r2SCAN+rVV10 run on Ir2Si3Se3 [R-3] finished: formation enthalpy = -0.61 eV per atom
DFT-r2SCAN run on V3Cr2Ni [P4/mmm] finished: formation enthalpy = -0.04 eV per atom
DFT-r2SCAN run on Y4Cu3In [R-3m] finished: formation enthalpy = -0.30 eV per atom
DFT-r2SCAN run on CeHf2N4 [Pnma] finished: formation enthalpy = -1.78 eV per atom
r2SCAN+U run on Sr2NiPdO5 [Cmc21] finished: formation enthalpy = -1.84 eV per atom
r2SCAN+D3(BJ) run on CsGaCl3 [Fm-3m] (remark: doubtful: it includes the strain energy of another functional's geometry) finished: formation enthalpy = -1.71 eV per atom
DFT-r2SCAN run on ZrPt [Pm-3m] finished: formation enthalpy = -0.97 eV per atom; vs measured: ZrPt (Cmcm): formation enthalpy -190 kJ/mol
DFT-r2SCAN run on zincblende InP [F-43m] finished: formation enthalpy = -0.37 eV per atom; vs measured: formation enthalpy -88.7 kJ/mol (298 K)
DFT-r2SCAN run on CaAuIn3 [I4mm] finished: formation enthalpy = -0.49 eV per atom
DFT-r2SCAN run on TiAlO3 [Pnma] finished: formation enthalpy = -3.17 eV per atom
DFT-PBEsol run on Mg2Co3Ga [P63/mmc] finished: formation enthalpy = -0.13 eV per atom
r2SCAN+rVV10 run on Na7O2I3 [Cmmm] finished: formation enthalpy = -1.43 eV per atom
DFT-r2SCAN run on NbIrSi [Pnma] finished: formation enthalpy = -0.93 eV per atom
DFT-r2SCAN run on Co3Ga2Ge [Cmmm] finished: formation enthalpy = -0.10 eV per atom
WC run on ScNiGa [P63/mmc] (remark: doubtful: it includes the strain energy of another functional's geometry) finished: formation enthalpy = -0.67 eV per atom
DFT-r2SCAN run on Ce2CrRhP2O2 [P-4m2] finished: formation enthalpy = -2.19 eV per atom
DFT-PBEsol run on Cs2MnCl5Br [I4mm] finished: formation enthalpy = -1.51 eV per atom
DFT-r2SCAN run on PdAgF4 [C2/m] (remark: doubtful: it includes the strain energy of another functional's geometry) finished: formation enthalpy = -1.39 eV per atom
DFT-r2SCAN run on Mn2FeGaN [P4/mmm] finished: formation enthalpy = -0.29 eV per atom
DFT-r2SCAN run on Ba2AgIrS4 [Amm2], 2 + 2 superlattice finished: formation enthalpy = -1.27 eV per atom
DFT-r2SCAN run on Pt5Al2O4 [P3m1] finished: formation enthalpy = -1.54 eV per atom
revTPSS run on LaZnGa [P4/nmm] finished: formation enthalpy = -0.45 eV per atom
DFT-r2SCAN run on ScNiIrZn [Pmmm] finished: formation enthalpy = -0.59 eV per atom
r2SCAN+rVV10 run on W2CrS4Se2 [P3m1] finished: formation enthalpy = -0.79 eV per atom